DFT results

crystal	space group	functional	result
hafnium zirconium titanium telluride (HfZrTiTe6)	P3m1	optPBE-vdW	cell volume (Z = 1) 275.4 Å³
indium gallium aluminum phosphide (InGaAl2P4)	P-42m	GFN1-xTB (tight binding)	cell volume 181.5 Å³; number of atoms in the cell 8
barium titanium oxide (BaTi2O5)	Pmmn	WC	unit cell volume 233.1 Å³; number of formula units Z 2
barium strontium hafnium oxide (BaSrHf2O6)	P4/mmm	GGA-PBE	volume of the conventional unit cell (10 atoms) 144.6 Å³